Simulation summary

When LiBaP (P63/mmc) (at 600 K) is calculated with r²SCAN+rVV10, the third-order force as a percentage of the second-order force for classical thermal displacements is 24, the % of heat-carrying phonon scattering from 4ph processes is 13 and the percentage of lattice thermal conductivity from wave-like tunnelling is 6. We ran r2SCAN on hexagonal MoRu$_3$ (P-6m2) (temp. 300 K) and found that its third-order force as a percentage of the second-order force for classical thermal displacements is 14, its % of heat-carrying phonon scattering from 4ph processes is 10 and its percentage of lattice thermal conductivity from wave-like tunnelling is 0.00.